| Formula | Symmetry | Case | Method | Remark | Result |
|---|---|---|---|---|---|
| BaNb2O6 | P4/m | - | r2SCAN | - | mean Bader charge (Ba) 1.65 e; mean Bader charge (Nb) 2.91 e; mean Bader charge (O) -1.24 e |
| TaPtAl₂ | Cmmm | - | HISS | - | volume 15.3 Å³/atom |
| Fm-3m ZrB12(110) on R32 Ga7Te10(01-12) | - | - | r²SCAN+rVV10 | this method failed a lab check: work of separation | work of separation 1.44 J/m² |
| BaAg4Te3 | P4/mmm | (102) surface, ending in Ag over AgTe, from the bulk band edges | r²SCAN+rVV10 | - | surface ionization energy 4.48 eV |
| InPS₃ | C2/m | - | sX-LDA | - | computed band gap 0.80 eV |
| Hg₂VF₈ | C2/m | - | r²SCAN+U shifted to the HSE06 gap | - | refractive index at long wavelengths 1.72; electronic permittivity 2.95; refractive index at 589 nm 1.75; birefringence at long wavelengths 0.117; birefringence at 589 nm 0.128; Abbe number 32 |
| W₇Si₃ | P4/nmm | - | r2SCAN | - | formation energy -0.14 eV/atom |
| Pd14SnTe | P4/mmm | - | r2SCAN | - | plasma frequency 3.55 eV; rms Fermi velocity 3.15 ×10⁵ m/s; resistivity times mean free path 14.1 ×10⁻¹⁶ Ω m²; lowest plasma frequency 3.42 eV; highest plasma frequency 3.80 eV; resistivity times mean free path along best axis 12.4 ×10⁻¹⁶ Ω m² |
| NbSn2 | Fddd | - | r2SCAN | - | superconducting temperature at other mu star (0.10) 7.4 K; superconducting temperature at other mu star (0.16) 5.6 K |
| LaPdIn₅ | P4/mmm | - | r2SCAN | - | permittivity at 633 nm (ε1) -15; permittivity at 633 nm (ε2) 24 |
| GaAs0.875P0.125/GaAs0.25P0.75 on In0.4375Ga0.5625P(001) | - | - | HSE06 + SOC | - | electron barrier from the first layer into the second 0.0792 eV; hole barrier from the first layer into the second 0.177 eV; computed first layer's gap 1.45 eV; computed second layer's gap 1.70 eV |
| ordered Sn₀.₂₅Ge₀.₇₅O | Pm | - | rVV10 | - | lowest optical phonon at the zone centre (negative if imaginary) 35.12 cm⁻¹ |